Computed values

When orthorhombic TlVO3 (#57) is calculated with HSE06+D3, the theoretical energy band gap is 4.35 eV.

We ran MACE-MPA-0 (machine-learned potential) on Li2AgP (P63/mmc) and found that its isotropic shear modulus μ (Hill approximation) is 24.31 GPa, its Hill-averaged Young's modulus is 63.26 GPa, its elastic tensor component C11 is 104.6 GPa, its elastic tensor component C12 is 64.98 GPa, its elastic tensor component C13 is 13.07 GPa and its elastic tensor component C33 is 97.31 GPa.